Measurements on Sc2S3 (Fddd) find a density of 2.897 g/cm³ (pycnometry) and a cohesive energy of 5.71 eV per atom (heats of formation).
Task: estimate the r2SCAN+rVV10 result for Sc2S3 (scandium sesquisulfide) (space group No. 166).
Answer: crystal density 2.90 g cm⁻³ and E_coh per atom 5.67 eV per atom

Q: What does r2SCAN+rVV10 give for a-Sn0.53Al0.4In0.07O1.765 (remark: a learned potential made the glass)?
A: The mass per unit volume is 5.575 g cm⁻³, the elastic modulus is 142.973 GPa, the ⟨CN_cation⟩ is 5.394, the average bond length d_avg is 1.986 angstrom and the energy of formation is -2.278 eV per atom.

Task: estimate the r2SCAN result for ordered Ta0.6Nb0.4Ir3 (space group No. 166).
Answer: crystal density 20.24 g cm⁻³, E_compound − E_competing phases 1 meV per atom, E_coh per atom 7.90 eV per atom and D(EF) 0.31 per eV per atom

Task: estimate the r2SCAN+U result for CuCa2TeO6 (space group No. 14).
Answer: crystal density 5.19 g cm⁻³